Calculated properties

[r2SCAN+U] europium manganese oxide (EuMn7O12) (Im-3, no. 204): Drude plasma frequency = 2.19 eV, Fermi velocity vF (rms) = 1.86 ×10⁵ m/s, figure of merit ρ0λ = 32.0 ×10⁻¹⁶ Ω m², transport spin polarization = 100 %
[r2SCAN+rVV10] calcium lanthanum yttrium sulfide (Ca3La3YS8) (R-3m, no. 166): Drude plasma frequency = 3.10 eV, Fermi velocity vF (rms) = 5.80 ×10⁵ m/s, figure of merit ρ0λ = 29.8 ×10⁻¹⁶ Ω m², minimum plasma energy ħω_p = 3.07 eV, maximum Drude plasma frequency = 3.12 eV, best-axis ρλ = 29.3 ×10⁻¹⁶ Ω m²